{"formula": "CrB-type TaB", "xc": "r2SCAN", "vibrational free energy at 50 K [meV/atom]": 70, "vibrational free energy at 100 K [meV/atom]": 69, "vibrational free energy at 200 K [meV/atom]": 60, "vibrational free energy at 298 K [meV/atom]": 45, "vibrational free energy at 600 K [meV/atom]": -38, "vibrational free energy at 1000 K [meV/atom]": -202}
{"formula": "VBi₄Te₇", "sg": "No. 164", "xc": "r2SCAN+rVV10", "vibrational free energy at 50 K [meV/atom]": 15, "vibrational free energy at 100 K [meV/atom]": 6, "vibrational free energy at 200 K [meV/atom]": -26, "vibrational free energy at 298 K [meV/atom]": -71, "vibrational free energy at 600 K [meV/atom]": -252, "vibrational free energy at 1000 K [meV/atom]": -553}